Calculated properties

Ba3MoO6 in R-3 / r2SCAN shifted to the HSE06 gap / onset of direct absorption at 1 per μm 3.96 eV / computed onset above band gap 0.19 eV / onset of direct absorption at 10 per μm 4.24 eV / direct absorption at 589 nm 0.00 per μm / efficiency of an ideal solar cell 0.5 μm thick by direct absorption 0.1 %